Calculated properties

We ran r2SCAN+rVV10 on rhombohedral Be₂(NH₃)B₄N₄F₄ [No. 146] and found that its total spin moment is 0.00 μB/formula unit. We ran r2SCAN+rVV10 on triclinic (CH₆N₃)(C₃H₂O₅N₅)·H₂O [No. 2] and found that its total spin moment is 0.00 μB/formula unit. When β-Si3N4 [P63/m] is calculated with HSE06, the total spin moment is 0.00 μB/formula unit. When KCdVCl6 [Cc] is calculated with r2SCAN+U+rVV10, the total spin moment is 0.00 μB/formula unit. When CdReF6 [R-3] is calculated with r2SCAN, the total spin moment is 0.00 μB/formula unit. When Ca7Zn24GeO32 [P1] is calculated with B3LYP, the total spin moment is 0.00 μB/formula unit. When Zn2OSe [I-42d] is calculated with HSE06, the total spin moment is 0.00 μB/formula unit. We ran r2SCAN+U+rVV10 on monoclinic KCuMgCl₅ [No. 15] and found that its total spin moment is 0.00 μB/formula unit. We ran PBE+U on trigonal Li₆Mn₂GeF₁₈ [No. 150] (remark: another spin order may be lower) and found that its total spin moment is 5.99 μB/formula unit. When URh2Si2 [Fmmm] is calculated with HSE06, the total spin moment is 0.00 μB/formula unit. We ran r2SCAN+rVV10 on Ge(NH2)2 [Pbcn] and found that its total spin moment is 0.00 μB/formula unit. We ran r2SCAN on trigonal PdH [No. 156] and found that its total spin moment is 0.00 μB/formula unit. When inverse Heusler Fe₂CoGa is calculated with revTPSS, the total spin moment is 5.21 μB/formula unit. When monoclinic NaTh₂S₃ [No. 12] is calculated with r2SCAN, the total spin moment is 0.00 μB/formula unit. We ran r2SCAN on orthorhombic Ag₄Mn₂O₅ [No. 70] and found that its total spin moment is 0.00 μB/formula unit. When tetragonal SrBiMnFeO₅ [No. 129] is calculated with r2SCAN, the total spin moment is 0.00 μB/formula unit. We ran r2SCAN+U on monoclinic CuCoF₆ [No. 5] and found that its total spin moment is 2.0 μB/formula unit. We ran r2SCAN on orthorhombic CuFeAsO₄ [No. 62] and found that its total spin moment is 0.00 μB/formula unit. When cubic Sc₂Fe₂₁B₆ [No. 225] is calculated with PBE (remark: another spin order may be lower), the total spin moment is 41.2 μB/formula unit. We ran r2SCAN on MgNi4Ga3 [R-3m] and found that its total spin moment is 0.00 μB/formula unit. We ran SCAN on rhombohedral Bi₂FeAlO₆ [No. 146] (remark: other calculations of this phase find no net moment) and found that its total spin moment is 5.0 μB/formula unit. We ran r2SCAN on cubic Mn₃As₄O₆F₆ [No. 217] (remark: another spin order may be lower) and found that its total spin moment is 5.00 μB/formula unit. We ran r2SCAN on TiNi6Si [Fm-3m] and found that its total spin moment is 0.00 μB/formula unit. When orthorhombic NbWRu₂Co₂ [No. 44] is calculated with LDA, the total spin moment is 0.00 μB/formula unit. When Ti2MoCr [Fm-3m] is calculated with r2SCAN (remark: not the ground state; doubtful: two programs disagree under PBEsol), the total spin moment is 3.37 μB/formula unit. We ran PBEsol on rhombohedral MnTi₂PbO₆ [No. 146] (remark: another spin order may be lower) and found that its total spin moment is 5.0 μB/formula unit. When tetragonal Rb₄HfS₄ [No. 121] is calculated with r2SCAN+rVV10, the total spin moment is 0.00 μB/formula unit. When hexagonal TiBeB [No. 194] is calculated with r2SCAN, the total spin moment is 0.00 μB/formula unit. When L12 FePd₃ is calculated with LDA, the total spin moment is 4.19 μB/formula unit. We ran r2SCAN on tetragonal Cr₇N [No. 123] and found that its total spin moment is 5.21 μB/formula unit. We ran PBEsol on Fe3Ge [Pm-3m] and found that its total spin moment is 6.2 μB/formula unit. We ran r2SCAN+rVV10 on cubic KCu₄Se₄ [No. 202] and found that its total spin moment is 0.00 μB/formula unit.